| Formula | Functional | Valence band offset E_v(first layer) − E_v(second layer) [eV] | Theoretical bandgap of the first layer [eV] | Theoretical bandgap of the second layer [eV] |
|---|---|---|---|---|
| BaSnxTi1−xO3 (x = 0.25)/BaTiO3 heterostructure, pseudomorphic on BaSn0.25Ti0.75O3(001) | a dielectric-dependent hybrid with spin–orbit coupling | -0.318 | 3.47 | 3.14 |